r2SCAN predicts that Cu2ZnSnSe4 (I-42m) (at 300 K) has a size of cubic forces relative to harmonic forces in per cent for classical thermal motion of 22, a Γ_4ph as a percentage of Γ_total for heat-carrying phonons of 16 and a 100 × κ_C/(κ_P + κ_C) of 2.

HSE06 gives Rh substituting for Mo in A15 Mo3Ge (Pm-3n) (1 in 24) an electronic density of states near the Fermi level (within about 0.4 eV) of 0.435 states/eV per atom.

r2SCAN predicts that W substituting for Zr in YZrCo2 (P4/mmm) (1 in 8) has a substitutional energy of 1.40 eV.

r2SCAN with HSE06 band edges predicts that interstitial O in NaPrO2 (I41/amd) (in the growth that favours it most) has a defect formation energy at mid-gap of 1.32 eV.